Calculated properties

According to r2SCAN, Cu3SiSe2S2 (space group C2, monoclinic) has a ⟨q_Bader⟩(Cu) of 0.53 e, a ⟨q_Bader⟩(Si) of 2.33 e, a ⟨q_Bader⟩(Se) of -0.87 e and a ⟨q_Bader⟩(S) of -1.09 e. At the r2SCAN level, Nb3Pd (space group Cmmm, orthorhombic) shows a ⟨q_Bader⟩(Nb) of 0.27 e and a ⟨q_Bader⟩(Pd) of -0.80 e. According to r2SCAN, Ca2RhP (space group Amm2, orthorhombic) has a ⟨q_Bader⟩(Ca) of 1.35 e, a ⟨q_Bader⟩(Rh) of -1.32 e and a ⟨q_Bader⟩(P) of -1.38 e. According to r2SCAN, Ir5Al6 (space group Immm, orthorhombic) has a ⟨q_Bader⟩(Ir) of -2.64 e and a ⟨q_Bader⟩(Al) of 2.20 e. At the r2SCAN level, SmCu4Ag (space group F-43m, cubic) shows a ⟨q_Bader⟩(Sm) of 1.48 e, a ⟨q_Bader⟩(Cu) of -0.27 e and a ⟨q_Bader⟩(Ag) of -0.39 e. At the r2SCAN level, Sc4Rh2PdAg (space group R-3m) shows a ⟨q_Bader⟩(Sc) of 1.57 e, a ⟨q_Bader⟩(Rh) of -1.82 e, a ⟨q_Bader⟩(Pd) of -1.52 e and a ⟨q_Bader⟩(Ag) of -1.14 e. At the r2SCAN+rVV10 level, C10H9BrRu (space group P21/m) shows a ⟨q_Bader⟩(Ru) of 0.65 e, a ⟨q_Bader⟩(C) of -0.14 e, a ⟨q_Bader⟩(H) of 0.09 e and a ⟨q_Bader⟩(Br) of -0.08 e. At the r2SCAN level, Ti2Pd2InBi (space group I-42d, tetragonal) shows a ⟨q_Bader⟩(Ti) of 1.43 e, a ⟨q_Bader⟩(Pd) of -1.36 e, a ⟨q_Bader⟩(In) of 0.09 e and a ⟨q_Bader⟩(Bi) of -0.22 e.